DFT results

We ran r2SCAN meta-GGA on MnGa2Se4 (I-42m, #121) and found that its mean linear thermal expansion at 300 K in the full quasi-harmonic approximation by r2SCAN is 8.1 10⁻⁶/K and its share of the positive part of the expansion at 300 K that modes with a negative Grüneisen parameter cancel, by r2SCAN is 8 %. When SmFe2Ge2 (I4/mmm, #139) is calculated with r2SCAN meta-GGA, the mean linear thermal expansion at 300 K in the full quasi-harmonic approximation by r2SCAN is 13.6 10⁻⁶/K and the share of the positive part of the expansion at 300 K that modes with a negative Grüneisen parameter cancel, by r2SCAN is 0.00 %. When Bi2Sb2Te3 (R-3m, #166) is calculated with r2SCAN+rVV10, the mean linear thermal expansion at 300 K in the full quasi-harmonic approximation by r2SCAN is 18.3 10⁻⁶/K and the share of the positive part of the expansion at 300 K that modes with a negative Grüneisen parameter cancel, by r2SCAN with dispersion forces is 0.00 %. When VCrAl2 (Fm-3m) is calculated with r2SCAN meta-GGA, the mean linear thermal expansion at 300 K in the full quasi-harmonic approximation by r2SCAN is 12.0 10⁻⁶/K and the share of the positive part of the expansion at 300 K that modes with a negative Grüneisen parameter cancel, by r2SCAN is 0.00 %. When B6O (R-3m) is calculated with r2SCAN meta-GGA, the mean linear thermal expansion at 300 K in the full quasi-harmonic approximation by r2SCAN is 2.6 10⁻⁶/K and the share of the positive part of the expansion at 300 K that modes with a negative Grüneisen parameter cancel, by r2SCAN is 0.00 %. When Cu4AgSn (F-43m) is calculated with r2SCAN meta-GGA, the mean linear thermal expansion at 300 K in the full quasi-harmonic approximation by r2SCAN is 23.0 10⁻⁶/K and the share of the positive part of the expansion at 300 K that modes with a negative Grüneisen parameter cancel, by r2SCAN is 0.00 %.